When SrTi4(PO4)6 (space group R-3) is calculated with r2SCAN meta-GGA, the bulk modulus K is 68 GPa.
We ran r2SCAN+rVV10 on Fm-3m Ag(111) on I4/mcm Ba3SiO5(112) (remark: this method failed a lab check: work of separation) and found that its work of separation (WoS) is 0.429 J/m2.
When holes in Sr4Bi2O (space group P21/m) is calculated with r2SCAN with spin–orbit coupling (remark: The undoped crystal's own electrons and holes change the coefficient by 10 μV/K or more up to 10¹⁹ per cm³ at 600 K and up to 10²⁰ at 900 K, and the second set's often at heavier doping and lower temperature too. Those values, of which some even have their sign reversed, hang on the gap, and on giving electrons and holes the same relaxation time. r2SCAN usually makes a gap too narrow. HSE06 gives these bands a gap of 0.14 eV), the S (600 K, doping 1e+18 cm⁻³) is -28 μV K⁻¹, the S (600 K, doping 1e+19 cm⁻³) is 261 μV K⁻¹, the S (600 K, doping 1e+20 cm⁻³) is 149 μV K⁻¹ and the S (600 K, doping 1e+21 cm⁻³) is 46 μV K⁻¹.
When triclinic IrSnS4 (space group P-1) is calculated with r2SCAN+rVV10, the density is 5.83 g/cc, the energy above the lowest-energy combination of other phases is 85 meV/atom and the cohesive energy of the solid is 4.34 eV per atom.
We ran r2SCAN+rVV10 on trigonal TiAt2 (space group P-3m1) and found that its mean on-site interatomic force constant (IFC) for Ti is 79 N/m and its mean on-site interatomic force constant (IFC) for At is 64 N/m.
When monoclinic AlMnBr6 (space group C2/m) is calculated with r2SCAN+U+rVV10, the V_zz(Mn) is -2.90 ×10²¹ V/m², the (V_xx − V_yy)/V_zz at the Mn site is 0.01, the absolute value of the nuclear quadrupole coupling constant of manganese is 23.1 MHz, the highest ν_NQR(Mn) is 6.94 MHz, the V_zz(Al) is -1.71 ×10²¹ V/m² and the (V_xx − V_yy)/V_zz at the Al site is 0.20.
We ran r2SCAN+U on monoclinic PuNpBa2O6 (space group C2/m) and found that its Np-projected spin moment magnitude from a calculation with spin-orbit coupling is 2.47 Bohr magnetons and its Pu-projected spin moment magnitude from a calculation with spin-orbit coupling is 3.39 Bohr magnetons.
We ran r2SCAN+rVV10 on cubic HfRu2Si (space group Fm-3m) and found that its total magnetic moment per atom is 0.00 μB per atom.
We ran r2SCAN+rVV10 on Tl3HoEr2Te6 (space group C2/m) (remark: 4f levels left out) and found that its energy above the ground-state hull is 0.0 meV/atom, its density is 7.75 g/cc and its formation energy per atom including spin-orbit coupling is -1.183 eV per atom.
When monoclinic AlVTi (space group C2/m) is calculated with r2SCAN meta-GGA, the V_zz(Ti) is -2.53 ×10²¹ V/m², the (V_xx − V_yy)/V_zz at the Ti site is 0.05, the absolute value of the nuclear quadrupole coupling constant of titanium is 15.1 MHz, the highest ν_NQR(Ti) is 3.24 MHz, the V_zz(V) is -2.34 ×10²¹ V/m² and the (V_xx − V_yy)/V_zz at the V site is 0.73.
We ran r2SCAN with HSE06 band edges on Ti_{Mg} in monoclinic MgTi2O10P2 (space group P2_1/c) (remark: further charges may be stable) and found that its E_ZPL (hole capture, initial charge +1) is 3.07 eV, its reorganisation energy λ for hole capture by a centre of charge +1 is 0.86 eV, its average vibrational quantum for hole capture by a center of charge +1 is 98 meV, its Huang–Rhys factor S (lower bound, hole capture, q = +1) is 8.8, its classical nonradiative hole-trapping barrier (defect charge +1 before capture) is 1.43 eV and its PL peak position for radiative hole capture by the +1 charge state is 2.22 eV.
When monoclinic Ga3ZnCu (space group C2/m) is calculated with r2SCAN meta-GGA, the partial DOS of Cu 3d states at E_F per eV and Cu atom is 0.10, the partial DOS of Zn 3d states at E_F per eV and Zn atom is 0.010, the partial DOS of Ga 4s states at E_F per eV and Ga atom is 0.093 and the partial DOS of Ga 4p states at E_F per eV and Ga atom is 0.32.